DFT results

1. KNbO3–La0.5Bi0.5Ga0.5Sc0.5O3 heterointerface, strained to KNbO3 (001): a dielectric-dependent hybrid + spin-orbit coupling (remark: this method failed a lab check: barrier for electrons) barrier height for electrons going from the first layer to the second layer 1.616 eV
2. InAs1−xPx (x = 0.75)–InxGa1−xP (x = 0.8125) heterointerface, strained to InP (110): HSE06 + spin-orbit coupling barrier height for electrons going from the first layer to the second layer 0.055 eV, barrier height for holes going from the first layer to the second layer 0.141 eV, calculated E_g(first layer) 1.114 eV, calculated E_g(second layer) 1.310 eV